Simulation summary

silicon potassium oxide glass (Si$_{0.87}$K$_{0.13}$O$_{1.805}$) was studied in r2SCAN+rVV10 (remark: a learned potential made the glass), where its S$_{vib}$(300 K) equals 1.91 k_B per atom and its zero-point energy per atom equals 99.9 meV per atom.

hafnium zirconium aluminum tantalum oxide glass (Zr/(Hf+Zr+Al+Ta) = 0.32, Al/(Hf+Zr+Al+Ta) = 0.16, Ta/(Hf+Zr+Al+Ta) = 0.08) was studied in r2SCAN+rVV10 (remark: a learned potential made the glass), where its S$_{vib}$(300 K) equals 2.24 k_B per atom and its zero-point energy per atom equals 71.5 meV per atom.

Within r2SCAN+rVV10, amorphous Nb67Ta33 oxide (remark: a learned potential made the glass) is found to have a S$_{vib}$(300 K) of 2.38 k_B per atom and a zero-point energy per atom of 71.8 meV per atom.

amorphous In56Sn37Ge7 oxide was studied in r2SCAN+rVV10 (remark: a learned potential made the glass), where its S$_{vib}$(300 K) equals 2.53 k_B per atom and its zero-point energy per atom equals 65.1 meV per atom.